DFT results

We ran r2SCAN+rVV10 on Hg(Ga) in CdGaNO (Pca21) (site fraction 1/8) and found that its total spin magnetic moment of the cell is 1 Bohr magnetons and its largest local spin magnetic moment μ_spin is 0.462 Bohr magnetons. We ran optPBE-vdW on Cl substituting for Se in Ba2TiS3Se (Immm) (1 in 5) (remark: doubtful) and found that its total spin magnetic moment of the cell is 0.103 Bohr magnetons and its largest local spin magnetic moment μ_spin is 0.023 Bohr magnetons. When Co(Ru) in NaBa3RuO6 (R-3c) (site fraction 1/4) is calculated with r2SCAN (remark: not the ground state), the total spin magnetic moment of the cell is 11 Bohr magnetons and the largest local spin magnetic moment μ_spin is 1.769 Bohr magnetons. We ran PBEsol on neutral V(Mn) in HfMnO4 (P2/c) (24-atom supercell) (remark: not the ground state) and found that its total spin magnetic moment of the cell is 5 Bohr magnetons and its largest local spin magnetic moment μ_spin is 1.990 Bohr magnetons.